We ran r2SCAN meta-GGA on Li2CaGeO4 in I-42m and found that its average Li vibrational frequency ω_av is 443 cm^-1, its average Ca vibrational frequency ω_av is 205 cm^-1, its average Ge vibrational frequency ω_av is 300 cm^-1 and its average O vibrational frequency ω_av is 441 cm^-1. When Al3 In2 N7 Sc2 in I4/mmm ((001) biaxial strain, ε = +1.5%) is calculated with PET-OMAD-S (machine-learned potential), the total energy per atom referenced to zero strain is 5.134 meV/atom and the average in-plane stress (tensile positive) is 5.000 GPa. When Ag1 Cl3 Cs1 in I4/mmm is calculated with r²SCAN+rVV10, the wavelength of the reflectance dip is 420 nm and the reflectance at the dip is 1 %. When rutile MnF₂ is calculated with r²SCAN+U, the averaged Mn self-IFC is 162 N/m and the averaged F self-IFC is 91 N/m. When Al1 Ga1 Zn1 in C2/m is calculated with r2SCAN meta-GGA, the first-neighbor distance r(Zn–Ga) is 2.62 angstrom, the nearest-neighbour spacing d(Zn–Zn) is 2.62 angstrom and the first-neighbor distance r(Zn–Al) is 2.74 angstrom. When P4 Sc1 Y2 Zr1 in P2/m is calculated with GGA-PBEsol, the bulk modulus is 108 GPa. We ran BEEF-vdW on Ga1 In3 Te10 in Cm (remark: doubtful: it includes the strain energy of another functional's geometry) and found that its E_f is -0.2 eV/atom. We ran r²SCAN shifted to the HSE06 gap on Ce1 H6 Ru1 in R3̄m and found that its long-wavelength index of refraction is 3.50, its optical dielectric constant is 12.3, its real part of the complex refractive index at 589 nm is 3.69, its birefringence Δn at long wavelengths is 0.074, its birefringence (λ = 589 nm) is 0.343 and its absorption threshold for vertical transitions at α = 1 μm⁻¹ is 1.62 eV. We ran r²SCAN + spin-orbit coupling on conduction-band electrons in Li5 Na1 Sn4 in R3m (remark: The undoped crystal's own electrons and holes change the coefficient by 10 μV/K or more up to 10²¹ per cm³ at 300 K, up to 10²¹ at 600 K and up to 10²¹ at 900 K, and the second set's often at heavier doping and lower temperature too. Those values hang on the overlap, and on giving electrons and holes the same relaxation time. r2SCAN can close a real gap. HSE06 gives these bands no gap) and found that its peak τ-scaled power factor σS²/τ at 300 K is 1.9 ×10¹⁰ W/(m K² s), its peak τ-scaled power factor σS²/τ at 600 K is 6.2 ×10¹⁰ W/(m K² s) and its peak τ-scaled power factor σS²/τ at 900 K is 10 ×10¹⁰ W/(m K² s). When hole transport in Al1 Ga1 Mg1 Se4 in I4̄ is calculated with r²SCAN + spin-orbit coupling, the Seebeck coefficient at 600 K and a carrier concentration of 1e+18 cm⁻³ is 697 μV K⁻¹, the Seebeck coefficient at 600 K and a carrier concentration of 1e+19 cm⁻³ is 500 μV K⁻¹, the Seebeck coefficient at 600 K and a carrier concentration of 1e+20 cm⁻³ is 307 μV K⁻¹ and the Seebeck coefficient at 600 K and a carrier concentration of 1e+21 cm⁻³ is 139 μV K⁻¹. When a Sr atom occupying a Ge lattice site in zincblende GeSi is calculated with r²SCAN with HSE06 band edges (remark: further charges may be stable), the average phonon energy ⟨ħω⟩ for hole trapping at a defect of charge -1 is 25 meV. We ran GGA-PBEsol on Be1 Cd3 Mg2 Te6 in P3m1 and found that its harmonic mean of the directional hole effective masses is 0.275 m_e.